DFT results

cubic LiTl2InCl6 [Fm-3m] by r2SCAN+rVV10 -> energy separation between the two highest valence bands 0.00 eV
cubic Rb6CdBr8 [Fm-3m] by r2SCAN+rVV10 -> energy separation between the two highest valence bands 0.00 eV
monoclinic Ba2GeSe2S2 [P2_1/m] by r2SCAN+rVV10 -> energy separation between the two highest valence bands 0.11 eV
monoclinic C7H4Cl4FGaO [P2_1/m] by r2SCAN+rVV10 -> energy separation between the two highest valence bands 0.10 eV
Cs4Bi2CdCl12 [R-3m] by r2SCAN+rVV10 -> energy separation between the two highest valence bands 0.14 eV
tetragonal C4H6HgN8 [I4_1/a] by r2SCAN+rVV10 -> energy separation between the two highest valence bands 0.00 eV
rhombohedral Ba2AlTeO6 [R-3m] by r2SCAN -> energy separation between the two highest valence bands 1.65 eV
monoclinic Zn2AlAsO6 [C2/c] by r2SCAN -> energy separation between the two highest valence bands 0.00 eV
orthorhombic C5H7NO3 [Fdd2] by r2SCAN+rVV10 -> energy separation between the two highest valence bands 0.00 eV
Ca3Pa2MgP6 [C2/m] by r2SCAN -> energy separation between the two highest valence bands 0.00 eV
triclinic Cd(PF6)Cl [P1] by r2SCAN+rVV10 -> energy separation between the two highest valence bands 0.12 eV
monoclinic CaZnTi2O6 [C2/c] by r2SCAN -> energy separation between the two highest valence bands 0.17 eV
monoclinic K2TmYO4 [P2/m] by r2SCAN -> energy separation between the two highest valence bands 0.00 eV
tetragonal Li2LaPrO2Te2 [P4mm] by r2SCAN -> energy separation between the two highest valence bands 0.00 eV
PrTmS3 [P21/m] by r2SCAN -> energy separation between the two highest valence bands 0.05 eV
Zr2Rh2BiSb [Pm] by r2SCAN -> energy separation between the two highest valence bands 0.00 eV
monoclinic Cs2KTlF6 [C2/m] by r2SCAN -> energy separation between the two highest valence bands 0.00 eV
triclinic Li4Bi2O5 [P-1] by r2SCAN -> energy separation between the two highest valence bands 0.22 eV
Fr2RbLaF6 [Fm-3m] by r2SCAN -> energy separation between the two highest valence bands 0.00 eV
rhombohedral MgPo(BO3)2 [R-3] by r2SCAN -> energy separation between the two highest valence bands 0.85 eV
Y3CuO6 [P-1] by r2SCAN -> energy separation between the two highest valence bands 0.11 eV
tetragonal AuAsO4 [I-4] by r2SCAN -> energy separation between the two highest valence bands 0.08 eV
NbOTe4Cl4 [P-1] by r2SCAN+rVV10 -> energy separation between the two highest valence bands 0.00 eV
monoclinic Sr4SbAsBr2 [P2/m] by r2SCAN+rVV10 -> energy separation between the two highest valence bands 0.10 eV
tetragonal CsLaNb2O7 [P4/mmm] by r2SCAN -> energy separation between the two highest valence bands 0.00 eV
monoclinic K5Zr2F13 [C2/m] by r2SCAN -> energy separation between the two highest valence bands 0.00 eV
BaZrV2O8 [C2/m] by r2SCAN -> energy separation between the two highest valence bands 0.02 eV
BaCdP [C2/m] by r2SCAN+rVV10 -> energy separation between the two highest valence bands 0.67 eV
trigonal BaBiNbO6 [P-31c] by r2SCAN -> energy separation between the two highest valence bands 0.00 eV
MgZn2P2 [P-3m1] by r2SCAN -> energy separation between the two highest valence bands 0.00 eV
orthorhombic K2CdGe2O6 [C222_1] by r2SCAN -> energy separation between the two highest valence bands 0.10 eV
rhombohedral Sr4N2HBr [R-3m] by r2SCAN -> energy separation between the two highest valence bands 0.00 eV